formula, space group, case, method, remark, result
(010) Ag₂TeS₂Se surface, "Cmc2₁, no. 36", 12.6 Å film, HSE, -, mean distance to the nearest neighbour 2.445 Å; distance between the film's outermost nuclei 10.78 Å; shortest distance between two atoms 2.359 Å
SnAgLu, -, "(10-10)-oriented film, about 8 Å thick, with Cu for the outermost Ag", GGA-PBEsol, -, mean distance to the nearest neighbour 2.718 Å; height between the outermost atoms 6.758 Å; distance from a replaced site to the nearest atom of the rest of the film 2.551 Å
Mg3HgS4, P-43m, "-2.25% uniaxial strain along [001], other dimensions held", r²SCAN, -, mean distance to the nearest neighbour 2.444 Å; shortest distance from Mg to its first shell of neighbours 2.429 Å; longest distance from Mg to its first shell of neighbours 2.429 Å
(11-20) HfPo surface, "P6₃/mmc, no. 194", 5.6 Å film, r²SCAN, -, mean distance to the nearest neighbour 2.912 Å; distance between the film's outermost nuclei 4.424 Å; shortest distance between two atoms 2.838 Å
SnCsF₃, "R3c, no. 161", on the lattice of CsPbF3, r²SCAN, -, mean distance to the nearest neighbour 2.272 Å; mean distance from the Sn site to its 6 nearest neighbours 2.457 Å
SnAlAg, "F-43m, no. 216", on the lattice of PtAlSn, r²SCAN, -, mean distance to the nearest neighbour 2.670 Å; mean distance from the Ag site to its 8 nearest neighbours 2.670 Å
In3PAs2, I-4m2, "(100) surface, 8.5 Å film", r²SCAN, -, mean distance to the nearest neighbour 2.582 Å; distance between the film's outermost nuclei 7.020 Å; shortest distance between two atoms 2.525 Å
Hf3PtS4Te4, R3m, on the lattice of Re3PtS4Te4, r²SCAN, -, mean distance to the nearest neighbour 2.540 Å; mean distance from the Hf site to its 3 nearest neighbours 2.451 Å
Mg₃GeS₄, "I-42m, no. 121", on the lattice of Mg3GeSe4, r²SCAN, -, mean distance to the nearest neighbour 2.594 Å; mean distance from the S site to its 4 nearest neighbours 2.619 Å
Cr6SnPb, Pm-3, -, r²SCAN, doubtful, mean distance to the nearest neighbour 2.363 Å
(010) Cd₄SSe₃ surface, "C2/m, no. 12", 5.9 Å film, r²SCAN, -, mean distance to the nearest neighbour 2.723 Å; distance between the film's outermost nuclei 4.016 Å; shortest distance between two atoms 2.660 Å
GeIn2S2Te2, R3m, on the lattice of SnIn2S2Te2, rVV10, -, mean distance to the nearest neighbour 2.821 Å; mean distance from the Ge site to its 6 nearest neighbours 3.032 Å
SrAs, Immm, "(100) surface, 6.9 Å film", r²SCAN, -, mean distance to the nearest neighbour 2.760 Å; distance between the film's outermost nuclei 4.621 Å; shortest distance between two atoms 2.455 Å
SrBaSbBr, "R3m, no. 160", on the lattice of BaSrSbI, HSE, -, mean distance to the nearest neighbour 3.428 Å; mean distance from the Br site to its 6 nearest neighbours 3.672 Å
(10-10) Al₄NiCo₂Rh surface, "R-3m, no. 166", 5.9 Å film, GGA-PBEsol, -, mean distance to the nearest neighbour 2.393 Å; distance between the film's outermost nuclei 4.669 Å; shortest distance between two atoms 2.269 Å
GaAl₂Ir₃Sr₃Ba₃, "Cm, no. 8", "+1.6% uniaxial strain along [010], other dimensions held", r²SCAN, -, mean distance to the nearest neighbour 2.895 Å; shortest distance from Al to its first shell of neighbours 2.497 Å; longest distance from Al to its first shell of neighbours 2.511 Å
WTi2VC4, C2/m, "(010) surface, 7.5 Å film", r²SCAN, -, mean distance to the nearest neighbour 2.044 Å; distance between the film's outermost nuclei 6.122 Å; shortest distance between two atoms 1.929 Å
(10-10) SnNi₂Zr surface, "P6₃/mmc, no. 194", 3.7 Å film, r²SCAN, -, mean distance to the nearest neighbour 2.414 Å; distance between the film's outermost nuclei 2.393 Å; shortest distance between two atoms 2.347 Å
3R-TaSe₂, "R3m, no. 160", +4.5% shear strain between [1-100] and [11-20], r2SCAN+D3(BJ), -, mean distance to the nearest neighbour 2.572 Å; shortest distance from Se to its first shell of neighbours 2.571 Å; longest distance from Se to its first shell of neighbours 2.610 Å
(11-20) ZnPtSr surface, "P-6m2, no. 187", 4.3 Å film, r²SCAN, -, mean distance to the nearest neighbour 2.646 Å; distance between the film's outermost nuclei 3.130 Å; shortest distance between two atoms 2.449 Å
GaIr₃Ge₂, "P6/mmm, no. 191", on the lattice of Co3GaGe2, GGA-PBEsol, -, mean distance to the nearest neighbour 2.390 Å; mean distance from the Ir site to its 10 nearest neighbours 2.436 Å
C, "R-3m, no. 166", +2.4% shear strain between [1-100] and [11-20], r2SCAN+rVV10, -, mean distance to the nearest neighbour 1.407 Å; shortest distance from C to its first shell of neighbours 1.407 Å; longest distance from C to its first shell of neighbours 1.428 Å
Sn₂Hf, "Cmcm, no. 63", +4.5% shear strain between [001] and [010], r²SCAN, -, mean distance to the nearest neighbour 2.937 Å; shortest distance from Hf to its first shell of neighbours 2.972 Å; longest distance from Hf to its first shell of neighbours 3.367 Å
(11-20) RuLiO₃ surface, "R3c, no. 161", 10.0 Å film, GGA-PBEsol, -, mean distance to the nearest neighbour 1.852 Å; distance between the film's outermost nuclei 9.856 Å; shortest distance between two atoms 1.721 Å